Simulation summary

| Crystal | Space group | Theory | Remark | B/G | Compressional wave velocity [km s⁻¹] | Transverse elastic wave velocity v_t [km s⁻¹] | Debye sound velocity v_D [km s⁻¹] | Debye temperature θ_D [K] | Glass limit of κ_lat [W/m-K] |
|---|---|---|---|---|---|---|---|---|---|
| Y3AgGa12 | P4/mmm | DFT (r2SCAN) | metallic, and in good metals electrons carry most of the heat | 2.27 | 4.10 | 2.16 | 2.42 | 270 | 0.66 |